1. Cu2Ca3O5 (#71): hybrid DFT (HSE06) max. abs. magnetic moment per Cu atom (within atomic spheres) 0.64 μB
2. Mn2SrKBr8 (#147): hybrid DFT (HSE06) max. abs. magnetic moment per Mn atom (within atomic spheres) 4.28 μB
3. In2NiGeO6 (#146): hybrid DFT (HSE06) max. abs. magnetic moment per Ni atom (within atomic spheres) 1.71 μB
4. Ca3MnO4 (Pmmm): hybrid DFT (HSE06) max. abs. magnetic moment per Mn atom (within atomic spheres) 4.34 μB